Formula & Symmetry & System & Functional & Remark & Result \\
\hline
ordered Ba₀.₃₇₅Sr₀.₃₇₅Ca₀.₂₅ & Pmmm & - & DFT-r2SCAN & - & net moment 0.00 μB/atom \\
HfCu₄Au & F4̄3m & on the lattice of HfNi4Au & OFR2 & - & calculated band gap 0.00 eV \\
NaP15 & P-1 & (1-10) surface, ending in half a plane of P over 2 P, 2 P, P, half a plane of P and 2 P, from the bulk band edges & r2SCAN+rVV10 & - & surface ionization energy 5.92 eV \\
(001) Ba₂Mn₃Sb₂O₂ surface & I4/mmm & top layer half a layer of Ba, then MnO₂ & DFT-r2SCAN & - & work function 1.92 eV \\
ZrFeZn & Imma & - & r2SCAN+SOC & - & spin magnetisation 0.34 T \\
YZnGe & P6₃/mmc & p-type carriers & HSE06+SOC & - & Seebeck coefficient at 600 K (doping 1e+18 per cm³) -13 μV/K; Seebeck coefficient at 600 K (doping 1e+19 per cm³) -13 μV/K; Seebeck coefficient at 600 K (doping 1e+20 per cm³) -13 μV/K; Seebeck coefficient at 600 K (doping 1e+21 per cm³) -14 μV/K \\
AuV₂O₆ & Ibam & - & r2SCAN+U & - & energy above hull 107 meV/atom; density 4.92 g/cm³; formation energy with spin-orbit coupling -1.726 eV/atom \\
ZnBe₃Te₄ & P4̄3m & Te_Zn center, in the growth that favours it most & r2SCAN with HSE06 band edges & - & formation energy with Fermi level in mid gap 2.79 eV \\
Ba₂MgB₆O₁₂ & R3̄ & Li_Mg center & DFT-HSE06 & further charges may be stable & transition level above valence band (0/-1) 0.77 eV; transition level below conduction band (0/-1) 6.42 eV \\
V₃NiGe₂Si₂ & Pmm2 & - & MACE-MPA-0 (machine-learned potential) & - & energy of formation -0.21 eV/atom \\
KBiSe2 & R-3m & - & r2SCAN+SOC & The undoped crystal's own electrons and holes change the coefficient by 10 μV/K or more up to 10¹⁹ per cm³ at 900 K, and the second set's often at heavier doping and lower temperature too. Those values, of which some even have their sign reversed, hang on the gap, and on giving electrons and holes the same relaxation time. r2SCAN usually makes a gap too narrow. HSE06 gives these bands a gap of 1.17 eV & undoped conductivity over relaxation time (a, 600 K) 0.0026 ×10¹⁸ per Ω m s; undoped conductivity over relaxation time (a, 900 K) 0.090 ×10¹⁸ per Ω m s; undoped conductivity over relaxation time (c, 600 K) 0.00022 ×10¹⁸ per Ω m s; undoped conductivity over relaxation time (c, 900 K) 0.0061 ×10¹⁸ per Ω m s \\
Cd₄OS₃ & Pmn2₁ & Hᵢ center, in the growth that favours it most & r2SCAN with HSE06 band edges & - & formation energy with Fermi level in mid gap 0.14 eV \\
Ge₂SnS₃ & P3̄m1 & - & BEEF-vdW & - & shear modulus (Hill average) 38.25 GPa; Young's modulus (Hill average) 93.10 GPa; elastic constant C11 101.4 GPa; elastic constant C12 23.90 GPa; elastic constant C13 37.14 GPa; elastic constant C33 94.37 GPa \\
MnFeCo2Si2 & Pmc21 & 1 + 1 superlattice & PET-OMat-S (machine-learned potential) & - & shear modulus (Hill average) 84.81 GPa; Young's modulus (Hill average) 216.7 GPa; highest zone-centre vibration of the computed cell 447.8 cm⁻¹; Poisson's ratio (Hill average) 0.277; longitudinal speed of sound in a polycrystal 6.357 km/s; transverse speed of sound in a polycrystal 3.528 km/s \\
Bi₃V₁₆O₃₂ & P1 & - & r2SCAN+U & - & nearest neighbours (V–O) 1.76 Å; nearest neighbours (Bi–O) 2.22 Å \\
ScZrMn₄ & F4̄3m & - & DFT-r2SCAN & - & largest spin moment within a sphere 3.21 μB; mean spin splitting in the top 1 eV of filled states 0.176 eV; mean spin splitting in the bottom 1 eV of empty states 0.12 eV; largest spin polarisation of a current 30 %; best other order less best altermagnet 6.7 meV per magnetic atom \\
Mg2Ni3Cu & R-3m & - & DFT-r2SCAN & - & reflectance (450 nm) 47 %; reflectance (550 nm) 63 %; reflectance (633 nm) 64 %; reflectance (650 nm) 65 % \\
ScRh4Al3 & Pmmm & - & PET-OMat-S (machine-learned potential) & - & bulk modulus 175 GPa \\
zirconia & Pnma & at 300 K & DFT-r2SCAN & - & lattice thermal conductivity within one 100 nm grain (a) 6.7 W/(m K); lattice thermal conductivity within one 100 nm grain (b) 11 W/(m K); lattice thermal conductivity within one 100 nm grain (c) 9.3 W/(m K) \\
YMgPd & P-62m & - & DFT-r2SCAN & - & interband ε2 (0.5 eV) 99; interband ε2 (0.75 eV) 64; interband ε2 (1 eV) 35; interband ε2 (1.25 eV) 19; interband ε2 (1.5 eV) 18; interband ε2 (2 eV) 14 \\
HfCu₅Al₇ & Imm2 & - & DFT-r2SCAN & - & density 6.23 g/cm³; energy above competing phases 9 meV/atom; cohesive energy 4.23 eV/atom; states at Fermi level 0.22 per eV per atom \\
Er₂Co₃Ge₅ & C2/c & - & DFT-r2SCAN & - & shear modulus 64.1 GPa; Young's modulus 165 GPa; Poisson ratio 0.29; density 9.20 g/cm³; hydrostatic bulk modulus 128 GPa; universal anisotropy index 0.49 \\
NaAgIrF₆ & P3̄1c & - & DFT-r2SCAN & - & nearest neighbours (Ir–F) 1.95 Å; nearest neighbours (Na–F) 2.29 Å; nearest neighbours (Ag–F) 2.43 Å \\
K₂CdFeF₆ & I4/mmm & - & r2SCAN+U & - & calculated least direct gap 1.99 eV \\